According to r2SCAN+rVV10, Ru(10-11)/1L InSe (remark: the sheet didn't stay whole) has a work of adhesion W_adh for rigid separation of 3.608 J m⁻², an interfacial spacing of 1.837 Å, a work function Φ of the contact of 5.084 eV and a vacuum level shift on adding the 2D layer of 0.048 eV.

At the r2SCAN+rVV10 level, ZrN(100)/1L GaS (remark: the sheet didn't stay whole) shows a work of adhesion W_adh for rigid separation of 1.75 J m⁻², an interfacial spacing of 2.76 Å, a work function Φ of the contact of 2.15 eV and a vacuum level shift on adding the 2D layer of 1.99 eV.

According to r2SCAN+rVV10, CoSi2(110)/1L antimonene (remark: the sheet didn't stay whole) has a work of adhesion W_adh for rigid separation of 1.41 J m⁻², an interfacial spacing of 2.37 Å, a work function Φ of the contact of 5.01 eV and a vacuum level shift on adding the 2D layer of -0.557 eV.

According to r2SCAN+rVV10, Cu(100)/1L α-In2Se3 (tetrahedral In down) has a work of adhesion W_adh for rigid separation of 0.775 J m⁻², an interfacial spacing of 2.35 Å, a work function Φ of the contact of 4.67 eV and a vacuum level shift on adding the 2D layer of 0.921 eV.

At the r2SCAN+rVV10 level, TiSe2/1L PtSe2 shows a work of adhesion W_adh for rigid separation of 0.270 J m⁻², an interfacial spacing of 3.34 Å, a work function Φ of the contact of 5.53 eV and a vacuum level shift on adding the 2D layer of -0.158 eV.

At the r2SCAN+rVV10 level, Al(110)/1L Sb2Te3 shows a work of adhesion W_adh for rigid separation of 0.748 J m⁻², an interfacial spacing of 2.517 Å and a work function Φ of the contact of 4.113 eV.